Computed values

Mo2Te3S (P3m1) | r2SCAN+rVV10 | unit cell volume: 141.0 Å³ | number of atoms in the cell: 6
Ga1 In3 N6 Sc2 (P3m1) | DFT (r2SCAN) | unit-cell volume (12 atoms): 140.0 Å³
B1 Ir1 La1 (Cmce) | DFT (r2SCAN) | unit cell volume: 458.2 Å³ | number of formula units Z: 8 | volume per atom: 19.09 Å³
Cd3 Mg4 Mn1 S4 Te4 (Cm) | MACE-MPA-0+D3(BJ) (machine-learned potential) | cell volume V: 899.9 Å³ | number of formula units Z: 2
In1 N1 | vdW-DF3-opt1 | conventional cell volume (Z = 2): 62.31 Å³
CsN3 (P4/mmm) | hybrid DFT (HSE06) | cell volume (4 atoms): 93.68 Å³
As1 Rh4 Sb3 Se4 (R3) | DFT (PBEsol) | volume of the conventional unit cell (hexagonal axes): 684.2 Å³ | number of formula units Z: 3
CuSn2 (Fm-3m) | DFT (PBEsol) | cell volume (Z = 4): 261.3 Å³